Formula; Space group; Functional; Result
Cs2NaTlF6; Fm-3m; optB86b-vdW; unit-cell volume (40 atoms) 734.8 Å³
orthorhombic PbMn4Sr2Si3; Amm2; PET-OMat-S (machine-learned potential); "unit-cell volume 389.9 Å³; number of formula units Z 2"
Na3Li3Bi2; P3m1; SevenNet-0 (machine-learned potential); "unit-cell volume 209.3 Å³; number of atoms in the cell 8"
orthorhombic AuPtRhMn; Pmmm; PET-OMat-S (machine-learned potential); "unit-cell volume 61.21 Å³; number of formula units Z 1"